Calculated properties

crystal  space group  method  unit cell volume [Å³]  number of formula units Z
Sc4NSe3  Cmmm  WC  280.9  2